Calculated properties

With r2SCAN, we obtain for Gd3Pd3Sb2As in P3m1 a mass density of 8.75 g cm⁻³, an E_hull (compound itself excluded from the hull) of 42 meV per atom and a cohesive energy of 4.77 eV atom⁻¹.
With r²SCAN+rVV10, we obtain for ZnBeSi2O6 in R-3 a mass density of 2.87 g cm⁻³, an E_hull (compound itself excluded from the hull) of 173 meV per atom and a cohesive energy of 5.84 eV atom⁻¹.
With r2SCAN, we obtain for LiLa2OsO6 in R-3 a mass density of 7.75 g cm⁻³, an E_hull (compound itself excluded from the hull) of 10 meV per atom and a cohesive energy of 6.17 eV atom⁻¹.
With PBE, we obtain for Zr3Ni3Sb4 in I-43d a mass density of 8.16 g cm⁻³, an E_hull (compound itself excluded from the hull) of -68 meV per atom and a cohesive energy of 5.02 eV atom⁻¹.
With r²SCAN+rVV10, we obtain for TlHg2SbTe4 in C2 a mass density of 7.55 g cm⁻³, an E_hull (compound itself excluded from the hull) of 27 meV per atom and a cohesive energy of 2.26 eV atom⁻¹.
Calculations on Sr8NiSi in P4/nmm with r2SCAN yield a mass density of 2.86 g cm⁻³ and a cohesive energy of 2.51 eV atom⁻¹.
With PBE, we obtain for LaAlS3 in Cmcm (nonmagnetic calculation) a mass density of 4.25 g cm⁻³ and a cohesive energy of 4.97 eV atom⁻¹.
With r²SCAN+U+rVV10, we obtain for TiVBr6 in P42/m a mass density of 4.11 g cm⁻³ and an E_hull (compound itself excluded from the hull) of 33 meV per atom.
With r²SCAN+U+rVV10, we obtain for K3NaFeCl6 in P-1 a mass density of 1.80 g cm⁻³ and an E_hull (compound itself excluded from the hull) of 102 meV per atom. As measured, K3NaFeCl6 (rinneite, R-3c) has a density of 2.347 g/cm³.
With r²SCAN+rVV10, we obtain for MgAl2S4 in R-3m a mass density of 2.39 g cm⁻³, an E_hull (compound itself excluded from the hull) of 37 meV per atom and a cohesive energy of 4.46 eV atom⁻¹.
Calculations on OsSbAs in P212121 with r2SCAN yield a mass density of 11.11 g cm⁻³, an E_hull (compound itself excluded from the hull) of 33 meV per atom and a cohesive energy of 4.65 eV atom⁻¹.
Calculations on TiTaB4 in P6/mmm with r2SCAN yield a mass density of 8.56 g cm⁻³, a cohesive energy of 7.16 eV atom⁻¹ and a Fermi-level density of states of 0.22 per eV per atom.
Calculations on TaW5B2H in Amm2 with r2SCAN yield a mass density of 17.01 g cm⁻³, an E_hull (compound itself excluded from the hull) of 125 meV per atom, a cohesive energy of 7.11 eV atom⁻¹ and a Fermi-level density of states of 0.39 per eV per atom.
With r²SCAN+rVV10, we obtain for NaLiEu2F6 in R-3 a mass density of 5.89 g cm⁻³, an E_hull (compound itself excluded from the hull) of 77 meV per atom and a cohesive energy of 4.93 eV atom⁻¹.
With r2SCAN, we obtain for Ga2Si5N8 in Pm a mass density of 4.16 g cm⁻³ and a cohesive energy of 5.39 eV atom⁻¹.
With r2SCAN, we obtain for Mg3Ir in P63/mmc a mass density of 6.41 g cm⁻³, an E_hull (compound itself excluded from the hull) of 77 meV per atom, a cohesive energy of 3.34 eV atom⁻¹ and a Fermi-level density of states of 0.33 per eV per atom.
With r²SCAN+rVV10, we obtain for Rb4BiSnI3 in P-3m1 a mass density of 4.35 g cm⁻³, an E_hull (compound itself excluded from the hull) of 30 meV per atom and a cohesive energy of 2.75 eV atom⁻¹.
With r2SCAN, we obtain for Li2Os2B in P63/mmc a mass density of 10.18 g cm⁻³, a cohesive energy of 4.98 eV atom⁻¹ and a Fermi-level density of states of 0.64 per eV per atom.
Calculations on Ra2P2S6 in P-1 with r²SCAN+rVV10 yield a mass density of 4.51 g cm⁻³ and a cohesive energy of 4.26 eV atom⁻¹.
Calculations on Ti5O9 in P4/m with r²SCAN+U yield a mass density of 3.74 g cm⁻³ and an E_hull (compound itself excluded from the hull) of 106 meV per atom. Measurements on Ti5O9 (triclinic, P-1) find a density of 4.31 g/cm³ (X-ray density).
With r²SCAN+rVV10, we obtain for Li3RuO4 in P2/c a mass density of 4.41 g cm⁻³ and a cohesive energy of 4.71 eV atom⁻¹.
With r²SCAN+rVV10, we obtain for KLi(OH)2·H2O in Cc a mass density of 2.01 g cm⁻³, an E_hull (compound itself excluded from the hull) of 42 meV per atom and a cohesive energy of 3.67 eV atom⁻¹.
Calculations on MgCd5 in P-62m with PBEsol yield a mass density of 7.859 g cm⁻³, a mean nearest-neighbor separation of 3.003 angstrom, a lattice parameter a of 5.204 angstrom, a lattice parameter c of 5.283 angstrom, a mean separation ⟨d⟩ between cadmium and its 12 closest neighbors of 3.082 angstrom and a mean separation ⟨d⟩ between magnesium and its 12 closest neighbors of 3.084 angstrom.
With r²SCAN+U, we obtain for Fe7MoO12 in P1 a mass density of 5.09 g cm⁻³ and an E_hull (compound itself excluded from the hull) of 63 meV per atom.
Calculations on CsNaFeO3 in Cmcm with r²SCAN+U yield a mass density of 4.71 g cm⁻³ and an E_hull (compound itself excluded from the hull) of 56 meV per atom.
With r2SCAN, we obtain for Cu2Al3SbTe4 in I-4m2 a mass density of 5.02 g cm⁻³, an E_hull (compound itself excluded from the hull) of 22 meV per atom and a cohesive energy of 3.40 eV atom⁻¹.
Calculations on NO3Br in P21/m with r²SCAN+D4 yield a mass density of 2.67 g cm⁻³ and an E_hull (compound itself excluded from the hull) of 81 meV per atom.
Calculations on LiHgVO4 in I212121 with r2SCAN yield a mass density of 5.91 g cm⁻³, an E_hull (compound itself excluded from the hull) of 33 meV per atom and a cohesive energy of 4.48 eV atom⁻¹.
With r2SCAN, we obtain for RuIr3B in P3m1 a mass density of 18.07 g cm⁻³, an E_hull (compound itself excluded from the hull) of 73 meV per atom, a cohesive energy of 6.86 eV atom⁻¹ and a Fermi-level density of states of 0.65 per eV per atom.
With r2SCAN, we obtain for EuLuAl2O6 in Pmc21 a mass density of 7.78 g cm⁻³, an E_hull (compound itself excluded from the hull) of 17 meV per atom and a cohesive energy of 6.51 eV atom⁻¹.
Calculations on SrIn4PbTe2 in Cmcm with r²SCAN+rVV10 yield a mass density of 6.73 g cm⁻³, an E_hull (compound itself excluded from the hull) of 57 meV per atom, a cohesive energy of 3.16 eV atom⁻¹ and a Fermi-level density of states of 0.23 per eV per atom.
Calculations on Li2GeVO5 in P4/nmm with r²SCAN+U yield a mass density of 3.78 g cm⁻³ and an E_hull (compound itself excluded from the hull) of 0 meV per atom.